First-principles data

SrAl₂As₂O₇ (#155) | r²SCAN | average volume per atom: 15.4 Å³ per atom
Zr₂.₂₅Nb₀.₇₅Zn₃N (#227), random alloy | r²SCAN | average volume per atom: 15.3 Å³ per atom
Sr₃Ag₂In₇ (#166) | r²SCAN | average volume per atom: 26.8 Å³ per atom
WRhAl (#151) | r2SCAN+D3(BJ)+SOC | average volume per atom: 14.4 Å³ per atom